crystal & space group & system & functional & remark & result \\
\hline
Mn₄Al₃ & C2/m & - & DFT-r2SCAN & without LO-TO splitting & maximum zone-center phonon frequency (no LO-TO splitting) 329 cm⁻¹ \\
Rh6IrAl & P4/mmm & - & DFT-r2SCAN & - & Rh 4d partial density of states at the Fermi level per eV per Rh atom 0.78; Ir 5d partial density of states at the Fermi level per eV per Ir atom 1.00; Al 3p partial density of states at the Fermi level per eV per Al atom 0.10 \\
Ba₈InSn₂ & Immm & - & DFT-r2SCAN & - & In magnetic moment -0.04 Bohr magnetons; Sn magnetic moment -0.05 Bohr magnetons \\
Mg₂HgCdS₄ & I-42m & Sm_Hg & r²SCAN with HSE06 band edges & 4f levels left out & transition level ε(+1/0) measured from the VBM 2.55 eV; transition level ε(+1/0) measured down from the CBM 0.04 eV \\